Calculated properties

We ran DFT-r2SCAN on Mo₂O₈RhTl (P-3m1) and found that its energy above hull is 19 meV/atom, its cohesive energy is 5.18 eV/atom, its density is 5.03 g/cm³ and its formation energy with spin-orbit coupling is -1.702 eV/atom.

We ran DFT-r2SCAN on Hf₁₅O₃₁Sr (P1) and found that its energy above hull is 69 meV/atom, its cohesive energy is 7.66 eV/atom, its density is 9.59 g/cm³ and its formation energy with spin-orbit coupling is -3.712 eV/atom.

When C16H24Cl4CuN2 (C2) is calculated with r2SCAN+rVV10, the energy above hull is 104 meV/atom, the cohesive energy is 4.46 eV/atom and the density is 1.52 g/cm³.

We ran r2SCAN+U on O₆PaPuRb₂ (P4/mmm) and found that its energy above hull is 22 meV/atom and its density is 7.54 g/cm³.

When CoCs₂O₁₂U₃ (R-3m) is calculated with r2SCAN+U, the energy above hull is 65 meV/atom and the density is 6.64 g/cm³.

We ran DFT-r2SCAN on CaCuMg₃₀O₃₂ (P4/mmm) and found that its energy above hull is 23 meV/atom, its cohesive energy is 5.21 eV/atom and its density is 3.69 g/cm³.

We ran r2SCAN+rVV10 on RbBaVSe4 (P21/m) and found that its energy above hull is 0.0 meV/atom, its cohesive energy is 4.16 eV/atom and its density is 4.49 g/cm³.

We ran r2SCAN+U on K₃LiNiO₄ (C2/c) and found that its energy above hull is 57 meV/atom and its density is 3.00 g/cm³.

We ran r2SCAN+U on MgNiMoO(PO4)2 (Pnma) and found that its energy above hull is 67 meV/atom and its density is 3.83 g/cm³.

When Li3PbMnO6 (P1) is calculated with DFT-r2SCAN, the energy above hull is 153 meV/atom, the cohesive energy is 4.17 eV/atom, the density is 5.46 g/cm³ and the formation energy with spin-orbit coupling is -1.620 eV/atom.

When C₅H₆N₂O₂S (P-1) is calculated with r2SCAN+rVV10, the energy above hull is 255 meV/atom, the cohesive energy is 4.68 eV/atom and the density is 1.70 g/cm³.

We ran DFT-r2SCAN on orthorhombic lithium orthothiostannate and found that its energy above hull is 0.0 meV/atom, its cohesive energy is 3.59 eV/atom, its density is 2.56 g/cm³ and its formation energy with spin-orbit coupling is -1.208 eV/atom. As measured, it has a density of 2.6 g/cm³ (orthorhombic, 100 K, X-ray density).